amorphous Te0.61Sb0.39; r²SCAN+rVV10 (remark: a learned potential made the glass); vibrational contribution to the entropy at 300 K: 6.12 k_B per atom; vibrational zero-point energy: 16.6 meV atom⁻¹
CrZn5 (P-62m); r²SCAN; convex hull distance ΔE_hull: 62 meV atom⁻¹; energy of cohesion: 1.80 eV per atom; D(E_F): 0.28 per eV per atom; band value of the electronic specific heat coefficient: 4.02 mJ/(mol K²); mass density: 7.31 g cm⁻³
alpha-mercurous molybdate (Hg2MoO4); r²SCAN+rVV10; C_V,m at 50 K: 47.6 J/(mol K); C_V,m at 100 K: 81.2 J/(mol K); C_V,m at 200 K: 119.7 J/(mol K); C_V,m at 298 K: 140.0 J/(mol K); C_V,m at 600 K: 163.1 J/(mol K); C_V,m at 1000 K: 170.1 J/(mol K)
CdAuNi2 (P4/mmm); PBEsol+DMFT; Sommerfeld parameter γ: 13.720 mJ/(mol K²)
Al3V2Ti (Cmmm); r²SCAN; energy of cohesion: 4.50 eV per atom; D(E_F): 0.48 per eV per atom; band value of the electronic specific heat coefficient: 6.78 mJ/(mol K²); mass density: 4.20 g cm⁻³
Fe8Ge2Si9 (P4/mmm); r²SCAN+rVV10, harmonic, at constant volume; C_v (r2SCAN, harmonic, T = 298 K): 395 J/(mol K)
NiPtIrTi (Pmmm); PBEsol+DMFT; Sommerfeld parameter γ: 11.592 mJ/(mol K²)
Zn2Ru2CaB (P4/mmm); PBEsol+DMFT; Sommerfeld parameter γ: 14.388 mJ/(mol K²)
Ag3CsCl6 (P1); r²SCAN+rVV10; convex hull distance ΔE_hull: 59 meV atom⁻¹; energy of cohesion: 2.78 eV per atom; D(E_F): 0.09 per eV per atom; band value of the electronic specific heat coefficient: 2.1 mJ/(mol K²); mass density: 4.38 g cm⁻³
RhAgO3 (R-3); r²SCAN; convex hull distance ΔE_hull: 79 meV atom⁻¹; energy of cohesion: 3.92 eV per atom; D(E_F): 0.57 per eV per atom; band value of the electronic specific heat coefficient: 6.75 mJ/(mol K²); mass density: 7.04 g cm⁻³
In3Pd2Zr3 (P-62m); r²SCAN; convex hull distance ΔE_hull: 32 meV atom⁻¹; energy of cohesion: 4.65 eV per atom; D(E_F): 0.70 per eV per atom; band value of the electronic specific heat coefficient: 13.20 mJ/(mol K²); mass density: 8.43 g cm⁻³
HfLaSbO6 (P312); r²SCAN, harmonic, at constant volume; C_v (r2SCAN, harmonic, T = 298 K): 172.8 J/(mol K)
Zr4GeN2 (Cmcm); r²SCAN; convex hull distance ΔE_hull: 71 meV atom⁻¹; energy of cohesion: 6.59 eV per atom; D(E_F): 0.40 per eV per atom; band value of the electronic specific heat coefficient: 6.65 mJ/(mol K²); mass density: 7.09 g cm⁻³
Rh2CuTe4 (Fd-3m); r²SCAN; convex hull distance ΔE_hull: 1 meV atom⁻¹; energy of cohesion: 3.81 eV per atom; D(E_F): 0.46 per eV per atom; band value of the electronic specific heat coefficient: 7.63 mJ/(mol K²); mass density: 7.73 g cm⁻³; formation enthalpy with spin-orbit coupling: -0.402 eV per atom
strontium gallium tantalate (Sr2GaTaO6) (C2/m); r²SCAN; lattice vibrational entropy at 50 K: 15 J/(mol K); lattice vibrational entropy at 100 K: 60 J/(mol K); lattice vibrational entropy at 200 K: 151 J/(mol K); lattice vibrational entropy at 298 K: 224 J/(mol K); lattice vibrational entropy at 600 K: 377 J/(mol K); lattice vibrational entropy at 1000 K: 500 J/(mol K)
CoScSi2 (Pnma); r²SCAN; convex hull distance ΔE_hull: 49 meV atom⁻¹; energy of cohesion: 5.20 eV per atom; D(E_F): 0.20 per eV per atom; band value of the electronic specific heat coefficient: 1.92 mJ/(mol K²); mass density: 4.81 g cm⁻³